Computed values

formula & symmetry & method & result \\
\hline
MgPdF4 & Cmmm & r2SCAN & electric field gradient (EFG) V$_{zz}$ at magnesium nuclei 1.13 ×10²¹ V/m²; Mg-site field-gradient asymmetry parameter 0.05; Mg quadrupolar coupling constant C$_{Q}$ (absolute value) 5.44 MHz; highest Mg NQR frequency 1.63 MHz \\
Au$_{4}$GaSr$_{2}$Zn$_{3}$ & P$\bar{4}$m2, tetragonal & r2SCAN & electric field gradient (EFG) V$_{zz}$ at strontium nuclei 0.68 ×10²¹ V/m²; Sr-site field-gradient asymmetry parameter 0.67; Sr quadrupolar coupling constant C$_{Q}$ (absolute value) 5.00 MHz; highest Sr NQR frequency 0.803 MHz; electric field gradient (EFG) V$_{zz}$ at gallium nuclei -0.42 ×10²¹ V/m²; Ga-site field-gradient asymmetry parameter 0.00 \\
Mn$_{2}$ZrF$_{8}$·6H$_{2}$O & C2/c, monoclinic & r2SCAN+U+rVV10 & electric field gradient (EFG) V$_{zz}$ at manganese nuclei -4.16 ×10²¹ V/m²; Mn-site field-gradient asymmetry parameter 0.91; Mn quadrupolar coupling constant C$_{Q}$ (absolute value) 33.2 MHz; highest Mn NQR frequency 8.91 MHz; electric field gradient (EFG) V$_{zz}$ at zirconium nuclei 5.63 ×10²¹ V/m²; Zr-site field-gradient asymmetry parameter 0.29 \\
AlFe$_{4}$GaTi$_{2}$ & P4/mmm, tetragonal & r2SCAN & electric field gradient (EFG) V$_{zz}$ at iron nuclei -2.47 ×10²¹ V/m²; Fe-site field-gradient asymmetry parameter 0.92; electric field gradient (EFG) V$_{zz}$ at gallium nuclei 0.37 ×10²¹ V/m²; Ga-site field-gradient asymmetry parameter 0.79; Ga quadrupolar coupling constant C$_{Q}$ (absolute value) 1.54 MHz; highest Ga NQR frequency 0.849 MHz \\
AsK$_{3}$Se$_{4}$ & Pnma, orthorhombic & r2SCAN+rVV10 & electric field gradient (EFG) V$_{zz}$ at arsenic nuclei -2.66 ×10²¹ V/m²; As-site field-gradient asymmetry parameter 0.88; As quadrupolar coupling constant C$_{Q}$ (absolute value) 20.0 MHz; highest As NQR frequency 11.2 MHz \\
C$_{4}$H$_{14}$N$_{2}$O$_{7}$S$_{2}$Zn & P$\bar{1}$, triclinic & r2SCAN+rVV10 & electric field gradient (EFG) V$_{zz}$ at zinc nuclei 2.17 ×10²¹ V/m²; Zn-site field-gradient asymmetry parameter 0.50; Zn quadrupolar coupling constant C$_{Q}$ (absolute value) 6.40 MHz; highest Zn NQR frequency 1.84 MHz \\
InScSe$_{3}$Zn & P2$_{1}$/m, monoclinic & r2SCAN+rVV10 & electric field gradient (EFG) V$_{zz}$ at zinc nuclei -2.15 ×10²¹ V/m²; Zn-site field-gradient asymmetry parameter 0.74; Zn quadrupolar coupling constant C$_{Q}$ (absolute value) 6.34 MHz; highest Zn NQR frequency 1.75 MHz; electric field gradient (EFG) V$_{zz}$ at scandium nuclei 0.87 ×10²¹ V/m²; Sc-site field-gradient asymmetry parameter 0.03 \\
AlBaGeH & P3m1, trigonal & r2SCAN & electric field gradient (EFG) V$_{zz}$ at barium nuclei 2.90 ×10²¹ V/m²; Ba-site field-gradient asymmetry parameter 0.00; Ba quadrupolar coupling constant C$_{Q}$ (absolute value) 16.5 MHz; highest Ba NQR frequency 8.26 MHz; electric field gradient (EFG) V$_{zz}$ at aluminum nuclei 0.83 ×10²¹ V/m²; Al-site field-gradient asymmetry parameter 0.00 \\
KLiPuBr5 & C2/c & r2SCAN+U & electric field gradient (EFG) V$_{zz}$ at potassium nuclei 1.92 ×10²¹ V/m²; K-site field-gradient asymmetry parameter 0.34; K quadrupolar coupling constant C$_{Q}$ (absolute value) 2.80 MHz; highest K NQR frequency 1.43 MHz; electric field gradient (EFG) V$_{zz}$ at lithium nuclei 0.024 ×10²¹ V/m²; Li-site field-gradient asymmetry parameter 0.46 \\
CoGd$_{3}$Ni & C2/m, monoclinic & r2SCAN & electric field gradient (EFG) V$_{zz}$ at cobalt nuclei 3.87 ×10²¹ V/m²; Co-site field-gradient asymmetry parameter 0.56; Co quadrupolar coupling constant C$_{Q}$ (absolute value) 39.3 MHz; highest Co NQR frequency 8.14 MHz; electric field gradient (EFG) V$_{zz}$ at nickel nuclei -3.24 ×10²¹ V/m²; Ni-site field-gradient asymmetry parameter 0.35 \\
RhSi$_{3}$Y & I4mm, tetragonal & r2SCAN & electric field gradient (EFG) V$_{zz}$ at yttrium nuclei 2.20 ×10²¹ V/m²; Y-site field-gradient asymmetry parameter 0.00; electric field gradient (EFG) V$_{zz}$ at rhodium nuclei -3.28 ×10²¹ V/m²; Rh-site field-gradient asymmetry parameter 0.00 \\
AgSrY$_{2}$ & P4mm, tetragonal & r2SCAN & electric field gradient (EFG) V$_{zz}$ at strontium nuclei -4.70 ×10²¹ V/m²; Sr-site field-gradient asymmetry parameter 0.00; Sr quadrupolar coupling constant C$_{Q}$ (absolute value) 34.6 MHz; highest Sr NQR frequency 5.77 MHz; electric field gradient (EFG) V$_{zz}$ at silver nuclei -3.93 ×10²¹ V/m²; Ag-site field-gradient asymmetry parameter 0.00 \\
C$_{5}$H$_{5}$NOS & Pna2$_{1}$, orthorhombic & r2SCAN+rVV10 & electric field gradient (EFG) V$_{zz}$ at oxygen nuclei -17.4 ×10²¹ V/m²; O-site field-gradient asymmetry parameter 0.21; O quadrupolar coupling constant C$_{Q}$ (absolute value) 10.8 MHz; highest O NQR frequency 3.21 MHz; electric field gradient (EFG) V$_{zz}$ at nitrogen nuclei -8.32 ×10²¹ V/m²; N-site field-gradient asymmetry parameter 0.11 \\
Li5Ni3Ti2O10 & P-1 & r2SCAN+U & electric field gradient (EFG) V$_{zz}$ at titanium nuclei 2.15 ×10²¹ V/m²; Ti-site field-gradient asymmetry parameter 0.78; Ti quadrupolar coupling constant C$_{Q}$ (absolute value) 12.8 MHz; highest Ti NQR frequency 2.57 MHz \\
Fe$_{3}$Pt$_{4}$W$_{2}$ & C2/m, monoclinic & r2SCAN & electric field gradient (EFG) V$_{zz}$ at tungsten nuclei 6.09 ×10²¹ V/m² \\
Cu3Au-type MnNi$_{3}$ & - & r2SCAN & electric field gradient (EFG) V$_{zz}$ at manganese nuclei 0.00 ×10²¹ V/m²; electric field gradient (EFG) V$_{zz}$ at nickel nuclei 1.02 ×10²¹ V/m²; Ni-site field-gradient asymmetry parameter 0.00; Ni quadrupolar coupling constant C$_{Q}$ (absolute value) 4.01 MHz; highest Ni NQR frequency 2.01 MHz \\
ClPbS & C2/m, monoclinic & r2SCAN+rVV10 & electric field gradient (EFG) V$_{zz}$ at lead nuclei 6.96 ×10²¹ V/m²; Pb-site field-gradient asymmetry parameter 0.25; electric field gradient (EFG) V$_{zz}$ at sulfur nuclei 23.2 ×10²¹ V/m²; S-site field-gradient asymmetry parameter 0.02; S quadrupolar coupling constant C$_{Q}$ (absolute value) 38.9 MHz; highest S NQR frequency 19.5 MHz \\
GaHf$_{2}$Ir$_{5}$ & Pbam, orthorhombic & r2SCAN & electric field gradient (EFG) V$_{zz}$ at gallium nuclei -4.47 ×10²¹ V/m²; Ga-site field-gradient asymmetry parameter 0.70 \\
BiInSn$_{2}$ & P4/mmm, tetragonal & r2SCAN+rVV10 & electric field gradient (EFG) V$_{zz}$ at bismuth nuclei 5.87 ×10²¹ V/m²; Bi-site field-gradient asymmetry parameter 0.00; Bi quadrupolar coupling constant C$_{Q}$ (absolute value) 59.8 MHz; highest Bi NQR frequency 9.97 MHz \\
SiTe$_{3}$Ti & R$\bar{3}$, rhombohedral & r2SCAN+rVV10 & electric field gradient (EFG) V$_{zz}$ at tellurium nuclei 37.3 ×10²¹ V/m²; Te-site field-gradient asymmetry parameter 0.17 \\
La$_{2}$PdS$_{3}$ & C2/c, monoclinic & r2SCAN+rVV10 & electric field gradient (EFG) V$_{zz}$ at lanthanum nuclei 7.74 ×10²¹ V/m²; La-site field-gradient asymmetry parameter 0.51; La quadrupolar coupling constant C$_{Q}$ (absolute value) 38.6 MHz; highest La NQR frequency 8.04 MHz \\
CdO$_{12}$Rb$_{4}$U$_{3}$ & Im$\bar{3}$m, cubic & r2SCAN & electric field gradient (EFG) V$_{zz}$ at rubidium nuclei 0.70 ×10²¹ V/m²; Rb-site field-gradient asymmetry parameter 0.00; Rb quadrupolar coupling constant C$_{Q}$ (absolute value) 2.25 MHz; highest Rb NQR frequency 1.13 MHz; electric field gradient (EFG) V$_{zz}$ at cadmium nuclei 0.00 ×10²¹ V/m²; electric field gradient (EFG) V$_{zz}$ at uranium nuclei 30.0 ×10²¹ V/m² \\
Cl$_{8}$H$_{2}$KTa & P$\bar{1}$, triclinic & r2SCAN+rVV10 & electric field gradient (EFG) V$_{zz}$ at potassium nuclei -1.28 ×10²¹ V/m²; K-site field-gradient asymmetry parameter 0.56; K quadrupolar coupling constant C$_{Q}$ (absolute value) 1.87 MHz; highest K NQR frequency 0.982 MHz; electric field gradient (EFG) V$_{zz}$ at tantalum nuclei 3.48 ×10²¹ V/m²; Ta-site field-gradient asymmetry parameter 0.70 \\
CaHfO$_{8}$P$_{2}$ & P$\bar{3}$m1, trigonal & r2SCAN & electric field gradient (EFG) V$_{zz}$ at calcium nuclei -2.49 ×10²¹ V/m²; Ca-site field-gradient asymmetry parameter 0.00; Ca quadrupolar coupling constant C$_{Q}$ (absolute value) 2.45 MHz; highest Ca NQR frequency 0.526 MHz; electric field gradient (EFG) V$_{zz}$ at hafnium nuclei -15.4 ×10²¹ V/m²; Hf-site field-gradient asymmetry parameter 0.00 \\